When V$_4$Mo$_3$Ru (space group P4/mmm) is calculated with r2SCAN, the ΔH$_f$ is -0.24 eV atom⁻¹.